Computed values

NaCl-type KI / PBEsol / unit cell volume (8 atoms): 345.1 Å³